DFT results

tetragonal Fr3LaCl6 in P42/m | r2SCAN+rVV10 | E_above_hull: 8 meV/atom | density: 4.67 g cm⁻³ | ΔH_f (incl. SOC): -2.528 eV per atom
trigonal Hg4Bi7Sb in P3m1 | PBEsol | average DOS within approximately ±0.4 eV of the Fermi level: 0.396 states/eV per atom | maximum phonon frequency at Γ (simulation cell): 112.8 cm⁻¹ | ΔE_mix vs. P-3m1 HgSb2 and P-3m1 HgBi2: 0.569 meV/atom